Q: What does r2SCAN meta-GGA give for the (11-20) facet of rhombohedral Ga4HgSb4Te (space group R3m, No. 160)?
A: The r2SCAN E_ads(H2S, molecular) is -0.63 eV.